Calculated properties

With r2SCAN+rVV10, we obtain for Mg2HgZnPo4 (I-4) a net moment of 0.00 μB per formula unit.

Calculations on Pb4O3I2 (Pbam) with r2SCAN+rVV10 yield a total magnetic moment per formula unit of 0.00 μB.

With r2SCAN+U, we obtain for the aluminum vanadium fluoride AlVF6 (R-3) a magnetic moment of 2.0 μB/formula unit.

Calculations on the Ru-V-In compound Ru2VIn (Fm-3m) with r2SCAN yield a magnetic moment per formula unit of 0.00 μB.

Calculations on PdSc3O6 (R-3) with r2SCAN yield a net moment of 0.00 μB/formula unit.

Calculations on W3ReS4Se4 (P-6m2) with LDA yield a magnetic moment per formula unit of 0.27 μB.

Calculations on green phase BaY2CuO5 with PBE (remark: in its own antiferromagnetic order) yield a magnetic moment of 0.00 μB/formula unit.

Calculations on SrNiP2O7 (P21/c) with r2SCAN+U yield a net magnetic moment per formula unit of 0.00 μB.

With r2SCAN, we obtain for the gallium aluminum nitride GaAlN2 (Pmc21) a magnetic moment of 0.00 μB per formula unit.

Calculations on the tantalum copper boride Ta2CuB2 (P2/c) with r2SCAN yield a total spin moment of 0.00 μB per formula unit.

With r2SCAN+rVV10, we obtain for Ag2RhSiSe5 (Pnma) a magnetic moment per formula unit of 0.00 μB.

With r2SCAN, we obtain for Ti5Si3N (P63/mcm) a net moment of 0.00 μB/formula unit.

Calculations on the Ba-Ag-In compound Ba2AgIn3 (Cm) with r2SCAN (remark: the magnetic order is undecided) yield a net moment of 0.37 μB per formula unit.

Calculations on Li3FeIn2O6 (C2/m) with r2SCAN+U yield a magnetic moment per formula unit of 0.00 μB.

With r2SCAN, we obtain for the manganese nickel vanadium oxide MnNiV2O7 (C2) (remark: not the ground state) a total spin moment of 7.00 μB/formula unit.

With r2SCAN+rVV10, we obtain for Ti3Te4 (C2/m) a total magnetic moment of 0.32 μB/formula unit.